Formula & Space group & Functional & Result \\
\hline
BePbAsP & R3m & PET-OMAD-S (machine-learned potential) & volume of the conventional unit cell (hexagonal axes) 261.2 Å³; number of atoms in the cell 12 \\
scandium(III) sulfide & C2/m & DFT (LDA) & cell volume V 397.8 Å³; number of formula units Z 4 \\
SnSiO₄ & I4₁/amd & PW91 & unit-cell volume 269.0 Å³; number of formula units Z 4; volume per atom 11.21 Å³ \\
Sc₄Ru₃Si & P4/mmm & SevenNet-l3i5 (machine-learned potential) & conventional cell volume (8 atoms) 134.4 Å³; volume per atom 16.80 Å³ \\